Formula & Symmetry & Case & Functional & Result \\
\hline
TaZn & P4/nmm & - & optB88-vdW & average DOS within approximately ±0.4 eV of the Fermi level 0.812 states/eV per atom \\
monoclinic FeCo$_4$Pd$_5$PtCu & Pm & - & GGA-PBEsol & average DOS within approximately ±0.4 eV of the Fermi level 1.074 states/eV per atom; spin polarization P close to the Fermi level -65.29 %; largest local spin magnetic moment μ$_{spin}$ 2.977 μB; FeCo$_4$Pt$_6$Cu–FeCo$_4$Pd$_6$Cu mixing energy (Pmm2 endmembers as reference) -5.628 meV/atom \\
orthorhombic Ti$_3$NbMn$_4$ & Pmmm & $\mathrm{Cd_{Mn}}$ (next to 4 Nb and 4 Ti), doped with 12.5% cadmium & GGA-PBEsol & average DOS within approximately ±0.4 eV of the Fermi level 0.947 states/eV per atom; spin polarization P close to the Fermi level -10.59 %; largest local spin magnetic moment μ$_{spin}$ 0.313 μB \\